Computed values

orthorhombic Ag2I4KLi (I222) by r2SCAN+rVV10 shifted to the HSE06 gap → RI (long-wavelength limit) 2.06, high-frequency dielectric constant ε∞ 4.25, index of refraction at 589 nm 2.15, birefringence in the long-wavelength limit 0.172, birefringence at a wavelength of 589 nm 0.198, E_onset (direct absorption, α = 1/μm) 3.44 eV
tetragonal GaTh2 (I4/mcm) by r2SCAN meta-GGA → absorptive part of the interband relative permittivity at 0.5 eV 128, absorptive part of the interband relative permittivity at 0.75 eV 95, absorptive part of the interband relative permittivity at 1 eV 73, absorptive part of the interband relative permittivity at 1.25 eV 53, absorptive part of the interband relative permittivity at 1.5 eV 37, absorptive part of the interband relative permittivity at 2 eV 27
In6S7 (P21/m) by r2SCAN meta-GGA (remark: without LO-TO splitting) → highest Γ-point phonon frequency 316 cm⁻¹
Pd4Ag2ZnGa (P4/mmm) by HSE06 hybrid DFT → theoretical energy gap 0.0 eV
CsKTeF6 (P312), +1.2% shear strain between [0001] and [11-20] by PET-OMat-S+D3(BJ) (machine-learned potential) → strain energy per atom 0.046 meV atom⁻¹, shear stress 0.069 GPa
cubic GaMo4S4Te4 (F-43m) by r2SCAN shifted to the HSE06 gap → α_direct at λ = 589 nm 4.3 per μm, ideal solar cell efficiency for a 0.5 μm thick absorber with direct absorption only 19.7 %
tetragonal BeCdTe2 (I-42d) by r2SCAN+rVV10 shifted to the HSE06 gap → ordinary refractive index at 589 nm 2.95, nc(589 nm) 2.85
LaCeMo2O8 (I-4) by r2SCAN+U shifted to the HSE06 gap → RI (long-wavelength limit) 2.19, high-frequency dielectric constant ε∞ 4.78, index of refraction at 589 nm 2.30, birefringence in the long-wavelength limit 0.061, birefringence at a wavelength of 589 nm 0.047, E_onset (direct absorption, α = 1/μm) 1.85 eV